Computed values

formula	symmetry	theory	remark	result
CrTeBr	Pmmn	r2SCAN+rVV10	-	cell volume V 158.3 Å³; number of formula units Z 2
rhombohedral PdPbF6	No. 166	DFT (PBEsol)	-	volume of the unit cell (hexagonal axes, Z = 3) 319.6 Å³
rhombohedral SrGe(BO3)2	No. 148	HSE06 hybrid DFT	-	unit cell volume (hexagonal axes, 30 atoms) 324.9 Å³
rhombohedral HfSn2S6	No. 148	r2SCAN+D3(BJ)	-	unit cell volume (hexagonal axes, 27 atoms) 623.6 Å³; volume per atom 23.10 Å³
rhombohedral HgIn4P4S	No. 160	r2SCAN+rVV10	-	cell volume V (hexagonal axes, Z = 3) 765.3 Å³; volume per atom 25.51 Å³
tetragonal MnZnSe2	No. 115	rVV10	-	unit-cell volume (Z = 1) 92.91 Å³; volume per atom 23.23 Å³
orthorhombic Y7Au2S2	No. 44	r2SCAN meta-GGA	-	conventional cell volume (Z = 2) 555.5 Å³
tetragonal VFePd6	No. 123	r2SCAN meta-GGA	-	volume of the unit cell (Z = 1) 115.5 Å³
Ag	-	GFN1-xTB (tight binding)	-	volume of the conventional unit cell (4 atoms) 75.64 Å³
triclinic Fe4Ni3	No. 2	r2SCAN meta-GGA	-	volume of the conventional unit cell (Z = 2) 158.2 Å³
cubic Hf3Sn	No. 221	OFR2	-	cell volume 84.10 Å³; number of atoms in the cell 4; volume per atom 21.02 Å³
monoclinic Nb2MoO8	No. 8	DFT (PBEsol)	-	volume of the conventional unit cell (Z = 2) 305.9 Å³
Ta2MoCN2	Amm2	DFT (PBE)	-	cell volume V (12 atoms) 138.0 Å³; volume per atom 11.50 Å³
trigonal ZnHfN2	No. 156	HSE06 hybrid DFT	-	unit-cell volume (4 atoms) 48.41 Å³
rhombohedral PdSe	No. 160	r2SCAN meta-GGA	-	cell volume (hexagonal axes) 348.1 Å³; number of formula units Z 9
monoclinic Zn3CdSe2S2	No. 6	DFT (PBEsol)	-	conventional cell volume 177.1 Å³; number of formula units Z 1
rhombohedral BaHfP2	No. 166	DFT (PBEsol)	-	cell volume (hexagonal axes, 12 atoms) 282.0 Å³
monoclinic RuInO4	No. 13	r2SCAN meta-GGA	not the ground state	cell volume (Z = 2) 140.1 Å³
triclinic Tl2Ba5Mn5(SO4)12	No. 1	r2SCAN+U	-	volume of the unit cell 1020 Å³; number of atoms in the cell 72
H4SnNI3	R3	HSE06 hybrid DFT	-	cell volume V (hexagonal axes, 27 atoms) 758.2 Å³
cubic NaSr2OsS6	No. 225	SevenNet-l3i5 (machine-learned potential)	-	conventional cell volume (Z = 4) 964.5 Å³
orthorhombic Pd2Pt4Ge3	No. 38	DFT (PBE)	-	unit cell volume (18 atoms) 283.3 Å³
monoclinic Li60Ta11PO60	No. 12	r2SCAN meta-GGA	-	unit cell volume (Z = 2) 2521 Å³
monoclinic Cu5Al3Cr2O10	No. 12	r2SCAN+U	-	unit cell volume (80 atoms) 825.6 Å³